Compound  Space group  Case  Method  Remark  Result  experimental value
Cs2GeCl6  Fm-3m  -  PET-MAD-S 1.6 (machine-learned potential)  -  formation enthalpy -1.7 eV per atom  formation enthalpy = -1451 kJ/mol (single crystal, 298 K)
cubic CaAuBi  -  -  GGA-PBE  -  calculated band gap Eg 0.0 eV  -
ZnTe with 5% CdTe, doped with 10^19.85 cm⁻³ P, grown at 1000 °C with anion share 0.4  -  -  VASP (PBEsol)  -  log10 of the p-type carrier density in 1/cm³ 19.85; decimal logarithm of the compensation charge density in cm⁻³ 14.97; thermodynamic supersaturation -0.191 eV  -
ScAlN2  P-4m2  -1% isotropic strain within the (001) plane  GGA-PBEsol  -  V/N 12 A^3/atom  -
AcGaO3  R-3c  -  an optimally tuned hybrid (PBE-based, with a spin-orbit correction)  -  min. direct gap minus Eg (optimally tuned hybrid DFT) 0.00 eV  -
Al3P2As  P3m1  on the lattice of Ga3P2As  PBE+D3  -  lowest zone-center optical phonon frequency (negative if imaginary) 78.92 cm-1  -
alpha-CsCl  Pm-3m  -  GGA-PBEsol  -  VRH Poisson's ratio 0.255; aggregate compressional wave velocity VP 2.833 km/s; shear sound speed (polycrystalline) 1.625 km/s; Debye temperature (elastic) 166.3 K  Poisson's ratio = 0.27 (cubic, 293 K, polycrystal average from single-crystal data), longitudinal speed of sound = 2.839 km/s (CsCl structure, polycrystal, derived from elastic constants and density, VRH average), transverse speed of sound = 1.586 km/s (CsCl type, 298 K, Hill average from single-crystal constants, ultrasonic pulse), Debye temperature = 161.3 K (CsCl type, 286 K, from elastic constants, Hill average from single-crystal constants)
Sr8(CN2)Te7  R-3m  -  r²SCAN+rVV10  -  density 4.64 g/cc; energy above the lowest-energy combination of other phases 32 meV atom⁻¹; cohesive energy Ec 4.58 eV per atom  -
SrAl2O(BO3)2  R-3c  -  r²SCAN+rVV10  -  density 2.75 g/cc; energy above the lowest-energy combination of other phases 59 meV atom⁻¹; cohesive energy Ec 6.58 eV per atom  -
SnSiO4(100) slab  Pmn21  4.4 Å thin film  GGA-PBEsol  -  surface electron affinity χ 6.8 eV  -
Pt4Se3S  P-42m  -  HSE06 hybrid DFT  -  calculated minimum direct energy gap 1.37 eV  -
V2CrSi  Ama2  -  r2SCAN meta-GGA  -  density 6.19 g/cc; energy above the lowest-energy combination of other phases -2 meV atom⁻¹; cohesive energy Ec 4.81 eV per atom; total density of states (TDOS) at EF 0.46 per eV per atom  -
TiHfCP  P4/mmm  -  GGA-PBEsol  -  lowest zone-center optical phonon frequency (negative if imaginary) -62.39 cm-1  -
SrBi2O6  P-31m  -  PBE0@PBE  -  calculated band gap Eg 3.5 eV  optical gap = 1.93 eV (diffuse reflectance)
lithium zinc thiophosphate (LiZnPS4)  I-4  -  DFT-LDA  -  calculated minimum vertical band gap 2.809 eV  -
Sc2NCl2  R-3m  -  rev-vdW-DF2  -  interlayer sliding barrier 0.85 meV/Å²; interlayer sliding barrier (at the harder gap if there are two) 0.85 meV/Å²  -
PbMgSe2  R-3m  -  rev-vdW-DF2  -  calculated minimum direct energy gap 0.91 eV  -
InGaSc2N4  P-42m  -  HSE06 hybrid DFT  -  calculated minimum vertical band gap 3.139 eV  -
NaAlSeS  Pna21  -  r2SCAN meta-GGA  -  electronic dielectric constant 3.98  -
PbVWO6  P4mm  -  r2SCAN meta-GGA  -  net spin moment 0.0 μ_B/atom  -
K4MgZnSn2  Pmma  -  r2SCAN meta-GGA  -  net spin moment 0.0 μ_B/atom  -
Ge2TeI2  P-3m1  -  an optimally tuned hybrid (PBE-based)  -  tuned fraction of short-range exact exchange 20.7 %; spatial spread of the Wannier orbital on which the hybrid functional is tuned 5.71 Å²  -
Ac2BiI2  P-3m1  -  vdW-DF-cx  -  energy of exfoliation 12.7 meV/Å²  -
NaMnPd2O6  C2  -  r²SCAN+U  the magnetic order is undecided  net spin moment 0.4 μ_B/atom  -